Computed values

With r2SCAN meta-GGA, we obtain for the WGe2/GaAs(001) metal-semiconductor junction a specific interface energy γi of 1.28 J m-2.